{"formula": "Bi4 Pd8 S1", "sg": "Pmm2, no. 25", "xc": "r²SCAN", "Pd–S nearest-neighbor distance [angstrom]": 2.38, "Pd–Bi nearest-neighbor distance [angstrom]": 2.78, "NN Pd–Pd separation [angstrom]": 2.86}